{"compound": "Cl₆MgMn", "space_group": "C2", "method": "r2SCAN+U+rVV10", "in-plane hole effective mass [m₀]": 3.8, "hole DOS mass mdh [m₀]": 2.4, "effective density of states at the valence band edge at 300 K [cm^-3]": 9.2e+19, "splitting between the top valence band and the next same-spin band [eV]": 0.06, "depth of the opposite-spin valence-band top below the VBM [eV]": 0.05}
{"compound": "InCmCl6", "space_group": "C2", "method": "r2SCAN+rVV10", "in-plane hole effective mass [m₀]": 6.3, "hole DOS mass mdh [m₀]": 2.4, "effective density of states at the valence band edge at 300 K [cm^-3]": 9.6e+19, "splitting between the top valence band and the next same-spin band [eV]": 0.11, "depth of the opposite-spin valence-band top below the VBM [eV]": 0.52}
{"compound": "H₄NO₇V₃", "space_group": "P-1", "method": "r2SCAN+U+rVV10", "in-plane hole effective mass [m₀]": 4.2, "hole DOS mass mdh [m₀]": 7.5, "effective density of states at the valence band edge at 300 K [cm^-3]": 5.2e+20, "splitting between the top valence band and the next same-spin band [eV]": 0.00, "depth of the opposite-spin valence-band top below the VBM [eV]": 2.07}